Computed values

LDA predicts that CsTlI2 [R3m] has an atomic volume of 44.4 Å³/atom. PET-OMat-S (machine-learned potential) predicts that ordered Hf$_{0.5}$Zr$_{0.5}$B$_2$ [P6/mmm] (2 + 2 superlattice) has an atomic volume of 10.1 Å³/atom. PET-OMAD-S (machine-learned potential) predicts that TiIn [Pmma] has an atomic volume of 18.6 Å³/atom. PBEsol gives Ti$_3$MoGe$_2$ [P4/mmm] an atomic volume of 15.4 Å³/atom. r²SCAN+rVV10 gives Pa$_2$Br$_8$Cl [C2/m] an atomic volume of 34.4 Å³/atom. r²SCAN predicts that NbRu3Ge2 [P4/mmm] has an atomic volume of 14.3 Å³/atom. r²SCAN+rVV10 predicts that Nb$_2$PdSe$_4$S$_2$ [C2/m] has an atomic volume of 21.2 Å³/atom. r²SCAN predicts that Ca3Pt2P4 [C2/m] has an atomic volume of 19.4 Å³/atom.